With DFT (r2SCAN), we obtain for Cd2Ta2O7 (Fd-3m) a total magnetization per formula unit of 0.00 Bohr magnetons.
Calculations on D03 Fe3Ga (Fm-3m) with OFR2 yield a total magnetization per formula unit of 6.38 Bohr magnetons.